Calculated properties

formula & symmetry & system & theory & remark & result \\
\hline
trigonal boron monosulfide & P-3m1 & - & revM11 & - & onset of the high-absorption region (α ≥ 10/μm) 9.352 eV; reflectance at 589 nm 11.39 %; refractive index at 589 nm 2.019; 589 nm extinction coefficient 0.000; refractive index at 193 nm 2.214; 193 nm extinction coefficient 0.000 \\
rhombohedral Mn3MoO6 (manganese molybdenum oxide) & R-3 & - & r2SCAN meta-GGA & - & onset of the high-absorption region (α ≥ 10/μm) 0.599 eV; refractive index at 193 nm 2.122 \\
triclinic CH6N3O4Re & P-1 & external pressure of 4 GPa & DD-RSH-CAM+SOC & - & onset of the high-absorption region (α ≥ 10/μm) 6.658 eV; reflectance at 589 nm 8.227 %; refractive index at 589 nm 1.804; 589 nm extinction coefficient 0.000; refractive index at 193 nm 2.266; 193 nm extinction coefficient 0.099 \\
trigonal ScGeIO6 & P312 & in the unit cell of ScPbIO6 & DFT-LDA & - & onset of the high-absorption region (α ≥ 10/μm) 2.748 eV; reflectance at 589 nm 19.65 %; refractive index at 589 nm 2.589; 589 nm extinction coefficient 0.092; refractive index at 193 nm 1.758; 193 nm extinction coefficient 1.173 \\
rhombohedral H4GeNI3 & R3 & - & r2SCAN+rVV10 & doubtful: it relaxed to a cell whose proportions differ from the given one's by over 8% & onset of the high-absorption region (α ≥ 10/μm) 1.820 eV; reflectance at 589 nm 34.01 %; refractive index at 589 nm 3.490; 589 nm extinction coefficient 0.998; refractive index at 193 nm 2.174; 193 nm extinction coefficient 0.912 \\
Mg6Cd2Zn4Te3Se9 & Pm & on the lattice of Mg6Cd2Zn4Te3S9 & r2SCAN meta-GGA & - & onset of the high-absorption region (α ≥ 10/μm) 3.351 eV; reflectance at 589 nm 20.83 %; refractive index at 589 nm 2.677; 589 nm extinction coefficient 0.061; refractive index at 193 nm 2.354; 193 nm extinction coefficient 2.111 \\
tetragonal CsAgC2 (cesium silver carbide) & P42/mmc & - & HSE06 hybrid DFT & - & onset of the high-absorption region (α ≥ 10/μm) 4.128 eV; reflectance at 589 nm 7.586 %; refractive index at 589 nm 1.760; 589 nm extinction coefficient 0.000; refractive index at 193 nm 1.466; 193 nm extinction coefficient 0.483 \\
tetragonal SnRb2H5F & I4mm & - & DD-r2SCANH & - & onset of the high-absorption region (α ≥ 10/μm) 6.992 eV; reflectance at 589 nm 5.385 %; refractive index at 589 nm 1.604; 589 nm extinction coefficient 0.000; refractive index at 193 nm 1.912; 193 nm extinction coefficient 0.064 \\
rhombohedral CsIH6 & R-3m & - & r2SCAN meta-GGA & - & onset of the high-absorption region (α ≥ 10/μm) 2.146 eV; reflectance at 589 nm 30.90 %; refractive index at 589 nm 3.463; 589 nm extinction coefficient 0.356; refractive index at 193 nm 0.614; 193 nm extinction coefficient 0.927 \\
hexagonal calcium phosphide & P63/mmc & - & DSH & - & onset of the high-absorption region (α ≥ 10/μm) 3.365 eV; reflectance at 589 nm 18.12 %; refractive index at 589 nm 2.482; 589 nm extinction coefficient 0.000; refractive index at 193 nm 1.911; 193 nm extinction coefficient 1.689 \\
orthorhombic LuScInF7 (lutetium scandium indium fluoride) & Immm & - & DFT (PBEsol) & - & onset of the high-absorption region (α ≥ 10/μm) 4.487 eV; reflectance at 589 nm 8.026 %; refractive index at 589 nm 1.791; 589 nm extinction coefficient 0.000; refractive index at 193 nm 1.609; 193 nm extinction coefficient 0.268 \\
orthorhombic CdAu2GeS4 & Pmn21 & - & HSE06 hybrid DFT & - & onset of the high-absorption region (α ≥ 10/μm) 3.264 eV; reflectance at 589 nm 22.53 %; refractive index at 589 nm 2.807; refractive index at 193 nm 2.203; 193 nm extinction coefficient 1.584 \\
monoclinic GaBi3S3Te3 & Pm & (001) in-plane biaxial strain of +2.4%, no out-of-plane cell relaxation & rev-vdW-DF2 & - & onset of the high-absorption region (α ≥ 10/μm) 1.450 eV; reflectance at 589 nm 52.24 %; refractive index at 589 nm 5.113; 589 nm extinction coefficient 2.336; refractive index at 193 nm 1.128; 193 nm extinction coefficient 1.342 \\
rhombohedral double perovskite TaBiBa2O6 & - & external pressure of 2 GPa & DD-RSH-CAM & - & onset of the high-absorption region (α ≥ 10/μm) 4.688 eV; reflectance at 589 nm 13.87 %; refractive index at 589 nm 2.187; 589 nm extinction coefficient 0.000; refractive index at 193 nm 3.030; 193 nm extinction coefficient 0.988 \\
tetragonal KBaHgSb (potassium barium mercury antimonide) & P42/mmc & - & r2SCAN meta-GGA & - & onset of the high-absorption region (α ≥ 10/μm) 1.245 eV; reflectance at 589 nm 49.87 %; refractive index at 589 nm 3.533; refractive index at 193 nm 1.343; 193 nm extinction coefficient 1.462 \\